Janus SnSeS (P3m1) by HSE06 + SOC → undoped Seebeck coefficient at 900 K -513 uV/K
Ba4SnF10 (I4/m, No. 87) by HSE06 → a-axis lattice constant 9.694 Å, lattice constant c 6.136 Å, density 4.942 g/cc, mean NN distance 2.613 Å